formula	space group	functional	formation energy [eV atom⁻¹]	experiment
YHSe	P-6m2, hexagonal	r2SCAN+rVV10	-1.69	-
NiRh2Cu6	P-1	r2SCAN	0.04	-
tetragonal BaC2	I4/mmm	optB88-vdW	-0.09	formation enthalpy = -18 kcal/mol (298 K)
Na5Ca2LaN2	R-3m, rhombohedral	vdW-DF-cx	-0.55	-